First-principles data

Y₆RhO₁₂ (space group R-3, rhombohedral) (600 K) was studied in r2SCAN, where its lattice contribution to the thermal conductivity along a within one grain of size 100 nm equals 1.9 W/(m·K), its κL ∥ b (within one 100 nm grain) equals 1.9 W/(m·K) and its lattice thermal conductivity κL of an individual 100 nm crystallite along the c axis equals 2.2 W/(m·K).
Within r2SCAN, Ba₂LaSbO₆ (space group C2/m, monoclinic) (300 K) is found to have a lattice contribution to the thermal conductivity along a within one grain of size 100 nm of 1.3 W/(m·K), a κL ∥ b (within one 100 nm grain) of 1.4 W/(m·K) and a lattice thermal conductivity κL of an individual 100 nm crystallite along the c axis of 1.4 W/(m·K).
Within r2SCAN, Ca3P4 (space group Fdd2) (at 300 K) is found to have a lattice contribution to the thermal conductivity along a within one grain of size 100 nm of 2.5 W/(m·K), a κL ∥ b (within one 100 nm grain) of 2.3 W/(m·K) and a lattice thermal conductivity κL of an individual 100 nm crystallite along the c axis of 2.6 W/(m·K).
Mn5SnO12 (space group C2/m) (at 300 K) was studied in r²SCAN+U+rVV10, where its lattice contribution to the thermal conductivity along a within one grain of size 100 nm equals 40 W/(m·K), its κL ∥ b (within one 100 nm grain) equals 37 W/(m·K) and its lattice thermal conductivity κL of an individual 100 nm crystallite along the c axis equals 2.2 W/(m·K).
Sr₃Cr(BO₃)₃ (space group R-3, rhombohedral) (300 K) was studied in r²SCAN+U, where its lattice contribution to the thermal conductivity along a within one grain of size 100 nm equals 2.1 W/(m·K), its κL ∥ b (within one 100 nm grain) equals 2.1 W/(m·K) and its lattice thermal conductivity κL of an individual 100 nm crystallite along the c axis equals 2.8 W/(m·K).
BiZrO₄ (space group P-1, triclinic) (300 K) was studied in r2SCAN, where its lattice contribution to the thermal conductivity along a within one grain of size 100 nm equals 2.0 W/(m·K), its κL ∥ b (within one 100 nm grain) equals 1.9 W/(m·K) and its lattice thermal conductivity κL of an individual 100 nm crystallite along the c axis equals 1.8 W/(m·K).
MgZrPd₂Bi₂ (space group I-42d, tetragonal) (300 K) was studied in r2SCAN (remark: metallic, and in good metals electrons carry most of the heat; the lattice part leaves out scattering by electrons, so may be too high), where its lattice contribution to the thermal conductivity along a within one grain of size 100 nm equals 2.7 W/(m·K), its κL ∥ b (within one 100 nm grain) equals 2.7 W/(m·K) and its lattice thermal conductivity κL of an individual 100 nm crystallite along the c axis equals 2.6 W/(m·K).
Within r2SCAN, PdSeO₄ (space group C2/c, monoclinic) (300 K) is found to have a lattice contribution to the thermal conductivity along a within one grain of size 100 nm of 4.8 W/(m·K), a κL ∥ b (within one 100 nm grain) of 1.5 W/(m·K) and a lattice thermal conductivity κL of an individual 100 nm crystallite along the c axis of 4.7 W/(m·K).